formula, symmetry, functional, result
BiMoO4, No. 14, r²SCAN+rVV10, unit cell volume (Z = 4) 323.8 Å³
HgMoIr2, P4/mmm, HSE06, cell volume (4 atoms) 62.92 Å³; volume per atom 15.73 Å³
BaHgF4, P4/mmm, PBEsol, cell volume 99.66 Å³; number of formula units Z 1
MgCd2TeSe2, No. 36, r²SCAN+rVV10, volume of the conventional unit cell 713.0 Å³; number of atoms in the cell 24
Ag2ZnGeSe2Te2, C2, LDA, cell volume 418.0 Å³; number of formula units Z 2; volume per atom 26.12 Å³
CaFe2O2(PO4)2, Fddd, r²SCAN+U, unit cell volume 1306 Å³; number of formula units Z 8; volume per atom 10.88 Å³
BeSnP2, No. 122, PET-OMAD-S (machine-learned potential), conventional cell volume 312.3 Å³; number of formula units Z 4; volume per atom 19.52 Å³
BaLaTi2C5, P4/mmm, vdW-DF3-opt2, cell volume V (9 atoms) 140.6 Å³
CrTiZrN3, No. 44, SevenNet-0 (machine-learned potential), unit-cell volume 125.0 Å³; number of atoms in the cell 12
GaAlPAs, Pmm2, MS2, conventional cell volume (4 atoms) 86.99 Å³
CdGa2Te4, R-3m, HSE06+D3(BJ), volume of the conventional unit cell (hexagonal axes) 629.3 Å³; number of formula units Z 3
Ta4Nb3W, No. 123, vdW-DF3-opt2, unit cell volume (8 atoms) 139.9 Å³
Cs2Cd2OSe2, No. 12, r2SCAN, unit cell volume (Z = 2) 415.8 Å³
Sr3Ga2As4, C2/c, HSEsol, volume of the conventional unit cell (36 atoms) 946.4 Å³
zinc-blende CdTe, F-43m, vdW-DF-cx, cell volume (Z = 4) 273.9 Å³
Sc2InP3, No. 187, r2SCAN, conventional cell volume 119.7 Å³; number of formula units Z 1